formula, symmetry, method, remark, result
AlZn2Au4Mg, R-3m, r²SCAN, -, "cell volume (hexagonal axes, Z = 3) 387.4 Å³"
Ga2BiP, I-42d, r2SCAN+rVV10, -, unit-cell volume (16 atoms) 400.0 Å³
TiGeO4, Cmmm, rigid-ion Morse (force field), -, volume of the unit cell (12 atoms) 119.1 Å³; volume per atom 9.924 Å³
Ag2In2Se3S, Pm, HISS, -, unit cell volume (8 atoms) 219.2 Å³; volume per atom 27.39 Å³
InScSr, P4/nmm, r²SCAN, -, cell volume V (6 atoms) 194.2 Å³
Ba2ScTaO6, P4/mmm, GGA-PBEsol, -, cell volume V (10 atoms) 138.1 Å³
La4Cd3Ge, P4/mmm, r²SCAN, -, unit cell volume (Z = 1) 234.5 Å³
Fe2YLaCSi2, Cm, SevenNet-0 (machine-learned potential), -, unit cell volume 231.9 Å³; number of formula units Z 2
InGaAs2, Cm, MACE-MPA-0 (machine-learned potential), -, conventional cell volume (8 atoms) 214.6 Å³; volume per atom 26.83 Å³
beta-quartz GeO2, -, r²SCAN, -, conventional cell volume (9 atoms) 147.8 Å³; volume per atom 16.42 Å³
TlLuPo2, R-3m, r²SCAN, -, cell volume V (hexagonal axes) 433.5 Å³; number of atoms in the cell 12; volume per atom 36.12 Å³
ordered Cd0.75Zn0.25S, P-43m, r²SCAN, -, conventional cell volume 190.4 Å³; number of atoms in the cell 8; volume per atom 23.80 Å³
In2Ba2As2P, C2/m, r2SCAN+rVV10, -, cell volume 428.8 Å³; number of atoms in the cell 14
PtIr3B8, Fmm2, GGA-PBEsol, -, unit cell volume 458.6 Å³; number of formula units Z 4
Al3Cu2Ni, P-3m1, PET-OMat-S (machine-learned potential), -, unit cell volume 76.38 Å³; number of atoms in the cell 6
ordered Ga1.5In0.5O3, R3, MACE-MPA-0 (machine-learned potential), -, "unit-cell volume (hexagonal axes, 30 atoms) 322.0 Å³; volume per atom 10.73 Å³"
RuCu, Amm2, r2SCAN+rVV10, -, cell volume V 150.1 Å³; number of atoms in the cell 12
HgCd2S2Se, P3m1, MACE-MPA-0 (machine-learned potential), -, volume of the unit cell 167.1 Å³; number of formula units Z 1
CuO, P4/nmm, vdW-DF2, -, conventional cell volume 55.28 Å³; number of formula units Z 2
BaZnSb, P-62m, r²SCAN, -, cell volume V 283.4 Å³; number of formula units Z 3
Mn3ZnF8, P2/m, SevenNet-0 (machine-learned potential), -, unit cell volume 160.9 Å³; number of formula units Z 1
pyrite-type OsS2, Pa-3, PET-OMat-S (machine-learned potential), -, unit cell volume (12 atoms) 181.8 Å³; volume per atom 15.15 Å³
MnFe3Pt, I4mm, r²SCAN, -, cell volume (Z = 2) 130.5 Å³
PtMn2B2, Cmmm, GGA-PBEsol, doubtful: it relaxed to a cell whose proportions differ from the given one's by over 8%, unit cell volume 96.37 Å³; number of atoms in the cell 10
Ag5Mn4Ga5CrTe15, Cm, r²SCAN, -, cell volume (Z = 2) 1855 Å³
Cd4As2Br3, Pa-3, AM05, -, cell volume V 2064 Å³; number of atoms in the cell 72
Hf2PbBa3O9, P4/mmm, r²SCAN, -, unit cell volume 224.1 Å³; number of formula units Z 1
tetragonal InTlSe2, -, GGA-PBEsol, -, volume of the conventional unit cell 434.4 Å³; number of atoms in the cell 16
Bi2Hf5S13, C2/m, r2SCAN+rVV10, -, cell volume V 1010 Å³; number of atoms in the cell 40
GaSb, -, DFT-LDA, -, volume of the unit cell 222.1 Å³; number of formula units Z 4
AlCu, Pm-3m, BEEF-vdW, -, unit cell volume (Z = 1) 27.08 Å³; volume per atom 13.54 Å³
PtLaSr, Pmmn, r2SCAN+rVV10, -, cell volume (6 atoms) 219.4 Å³